DFT results

| Compound | Space group | Theory | Result |
|---|---|---|---|
| Ta₁₉Ir₁₈Cu₃ | P4/nmm | r²SCAN | ΔH_f -0.6 eV atom⁻¹ |
| Ba₃Ta₂MoO₉ | P3̄m1 | r2SCAN+U | elastic shear modulus 97.8 GPa; Young's modulus 247 GPa; Poisson ratio (ν) 0.27; theoretical density 8.09 g/cc; bulk modulus 176 GPa; universal anisotropy index (5G_V/G_R + K_V/K_R − 6) 0.20 |
| cubic LiCl(100) covered by hexagonal Ti(0001) | - | r2SCAN+rVV10 | shortest distance across the interface 2.69 angstrom; interface dipole barrier 2.48 eV |
| KMgAlBr₆ | P3̄1c | r2SCAN + spin-orbit coupling | hole-band spin splitting 0.00 meV; linear-in-k valence-band spin-splitting parameter 0.00 eV Å; CB spin splitting 0.00 meV; spin-splitting parameter α of the conduction band 0.00 eV Å |
| ordered Ta₀.₄Nb₀.₆ | C2/m | r²SCAN | Ta-5d N(E_F) per eV per Ta atom 1.07; Nb-4d N(E_F) per eV per Nb atom 1.05 |
| TiGeSi₂O₈ | Immm | r2SCAN+D3(BJ) | low-frequency dielectric constant 19 |
| C₁₀H₁₂AgN₃O₆ | P1̄ | r2SCAN+rVV10 | electron effective mass m_n* (density of states) 5.4 mₑ; N_C (300 K) 3.1e+20 per cm³; gap to the next-higher conduction band 0.12 eV; m_h* 29 mₑ; DOS effective mass m*_DOS (holes) 12 mₑ; effective density of states in the valence band at 300 K 1e+21 per cm³ |
| Ti₄InC₂P | P6̄m2 | HISS | calculated band gap E_g 0.0 eV |